GGA-PBE gives β-As$_{2}$BaZn$_{2}$ a volume of the unit cell of 236.0 Å³ and a number of atoms in the cell of 10.
GGA-PBEsol gives Mo$_{3}$TaTi$_{2}$ in P4/mmm a unit cell volume of 94.04 Å³, a number of formula units Z of 1 and a volume per atom of 15.67 Å³.
PET-OMAD-S (machine-learned potential) predicts that AlGaNP in P3m1 has a unit cell volume of 120.8 Å³, a number of formula units Z of 2 and a volume per atom of 15.10 Å³.
r²SCAN predicts that InLiSe$_{2}$ in Pna2$_{1}$ has a conventional cell volume of 422.7 Å³, a number of formula units Z of 4 and a volume per atom of 26.42 Å³.
r²SCAN gives ordered RuAl$_{2.25}$In$_{0.75}$ in P2/m a cell volume (16 atoms) of 292.8 Å³ and a volume per atom of 18.30 Å³.
PET-OMAD-S (machine-learned potential) predicts that NiAs-type MgO has a unit cell volume (Z = 2) of 38.22 Å³.
r²SCAN gives CdF$_{7}$HfRb in Cmcm a volume of the unit cell (40 atoms) of 640.4 Å³.
GGA-PBEsol predicts that Cu$_{4}$P$_{10}$Pb in R3m has a unit cell volume (hexagonal axes) of 818.2 Å³, a number of formula units Z of 3 and a volume per atom of 18.18 Å³.
GGA-PBE predicts that SrMn5As3 in Cmcm has a unit cell volume of 578.9 Å³ and a number of formula units Z of 4.
GGA-PBEsol predicts that RhRu$_{2}$Si$_{2}$Y in Cmmm has a unit cell volume (12 atoms) of 189.2 Å³.
HSE12s gives BaZrCo2 in P4/mmm (remark: doubtful) a conventional cell volume of 92.07 Å³ and a number of formula units Z of 1.
MACE-MPA-0 (machine-learned potential) predicts that Co$_{3}$NiSi$_{6}$Ta$_{2}$ in R3m has a unit cell volume (hexagonal axes, Z = 3) of 507.8 Å³.
GGA-PBE gives GeNi$_{3}$Si$_{3}$Ti in Pm a cell volume of 108.3 Å³, a number of atoms in the cell of 8 and a volume per atom of 13.54 Å³.
r²SCAN predicts that AlGaPt$_{5}$ in P4/mmm has a cell volume of 109.2 Å³ and a number of formula units Z of 1.
r²SCAN+rVV10 gives Sr3TiN3H in Cmcm a cell volume (32 atoms) of 538.2 Å³ and a volume per atom of 16.82 Å³.
r²SCAN+rVV10 predicts that P$_{2}$Se$_{6}$V in R3 has a cell volume (hexagonal axes) of 660.7 Å³ and a number of atoms in the cell of 27.
r²SCAN gives LiSe$_{4}$TiV in Cm a cell volume V (14 atoms) of 292.2 Å³.
GGA-PBEsol predicts that ordered Ta$_{0.5}$Nb$_{0.5}$ZrO$_{4}$ in P-4m2 has a volume of the unit cell (12 atoms) of 128.1 Å³ and a volume per atom of 10.68 Å³.
r²SCAN gives MoTa in Cmmm a cell volume V of 66.77 Å³ and a number of formula units Z of 2.
PET-OMat-S+D3(BJ) (machine-learned potential) predicts that HfVI6 in P-31m (remark: not the ground state) has a volume of the unit cell of 285.3 Å³ and a number of formula units Z of 1.
r²SCAN predicts that InSc$_{2}$ in P6$_{3}$/mmc has a cell volume of 138.1 Å³ and a number of formula units Z of 2.
SG4 gives NiTi$_{4}$Zn in P4/mmm a unit cell volume (Z = 1) of 89.67 Å³.
rev-vdW-DF2 gives C1 Ga1 V2 in R3m a volume of the conventional unit cell (hexagonal axes) of 141.8 Å³ and a number of atoms in the cell of 12.
MACE-MPA-0 (machine-learned potential) gives Al$_{8}$CoIr$_{2}$Ni in C222 a cell volume of 364.0 Å³, a number of atoms in the cell of 24 and a volume per atom of 15.17 Å³.